Task: estimate the r2SCAN+rVV10 result for Li2PtSn2 (I41/amd).
Answer: total spin moment 0.00 μB/formula unit

Q: What does r2SCAN give for RbAgHgTe2 (I-4m2)?
A: The total magnetic moment is 0.00 μB per formula unit.

Task: estimate the PW91 result for Fe2CoMnNi4 (Pmmm) (remark: another spin order may be lower).
Answer: total magnetic moment 12.85 μB/formula unit

Task: estimate the PBE0 result for MgCr2O4 (Cmcm) (remark: in its own antiferromagnetic order).
Answer: net magnetic moment 0.00 μB/formula unit

Task: estimate the r2SCAN+rVV10 result for Ca2Mg3Al (R-3m).
Answer: total spin moment 0.00 μB/formula unit

Q: What does LDA give for cobalt ditelluride (CoTe2) (Pnnm)?
A: The magnetic moment is 0.00 μB per formula unit.

Task: estimate the r2SCAN+rVV10 result for VNi2 (Cmcm) (remark: other calculations of this phase find no net moment).
Answer: magnetic moment 0.64 μB per formula unit

Q: What does PBEsol give for Heusler-type trimanganese silicide (remark: doubtful)?
A: The net magnetic moment is 1.07 μB/formula unit.

Q: What does r2SCAN give for NbZn3Ga3 (R-3m)?
A: The total magnetic moment per formula unit is 0.00 μB.

Task: estimate the PBEsol result for Mn5Rh (P4/mmm) (remark: another spin order may be lower).
Answer: total magnetic moment 7.58 μB/formula unit

Q: What does r2SCAN+U give for LiNiMnO4 (P-1)?
A: The total magnetic moment per formula unit is 0.00 μB.

Q: What does r2SCAN give for Ca4MgRh6Sb6 (Im-3m)?
A: The total magnetic moment is 0.00 μB/formula unit.

Task: estimate the PBEsol+SOC result for Ce2MnIr4As3 (P-4m2) (remark: not the ground state).
Answer: total spin moment per formula unit 2.40 μB

Q: What does r2SCANh give for spinel LiTi2O4?
A: The magnetic moment per formula unit is 0.98 μB.

Q: What does r2SCAN give for Co4Pt3 (Cmmm)?
A: The net magnetic moment is 9.02 μB per formula unit.

Task: estimate the r2SCAN result for V11Al4 (P4_2/mnm).
Answer: net moment 0.00 μB/formula unit